Compound, Symmetry, Method, Spin magnetization μ₀M [T]
monoclinic Zn2Ag3F8, "C2/m, No. 12", r2SCAN + spin-orbit coupling, 0.06
tetragonal NiCoLaSi2, "I-4m2, No. 119", r2SCAN + spin-orbit coupling, 0.20